Fr2PaBr6 [Fm-3m] by hybrid DFT (HSE06) => calculated band-gap energy 3.31 eV
Ir4Zn3Si [I4/mmm] by vdW-DF-cx => calculated band-gap energy 0.00 eV
Ca2YAg [P4mm] by DFT (r2SCAN) => magnetization 0.057 T, spin polarization at the Fermi level 26 %
N3SY4 [P6_3/mmc] by DFT (r2SCAN) => mean net atomic charge of Y from Bader analysis 1.87 e, mean net atomic charge of N from Bader analysis -2.01 e, mean net atomic charge of S from Bader analysis -1.46 e
HfO4Zr [Pc], (Sr_Hf–Si_Hf) defect complex, ordered alloy by hybrid DFT (HSE06) (remark: the host may rearrange around Si_Hf–Sr_Hf(0)) => metastable acceptor ionization energy (0/1−) 1.94 eV, metastable E_CBM - E(0/1−) 3.64 eV
cubic N4Si3, +3% uniaxial strain parallel to [111] by DFT-PBEsol => strain energy per atom 16.26 meV per atom, axial stress under uniaxial loading (tensile positive) 20.84 GPa
Hf3Te5 [P-1] by r2SCAN+rVV10 => calculated density 8.50 g/cm3, E_hull (compound itself excluded from the hull) -3 meV per atom, atomisation energy per atom 5.02 eV atom⁻¹, density of states at the Fermi level 0.37 per eV per atom
Zr4Mo4Al3Ga [Amm2], +2.4% biaxial strain in the (001) plane by DFT-PBEsol (remark: doubtful) => strain energy per atom 18.68 meV per atom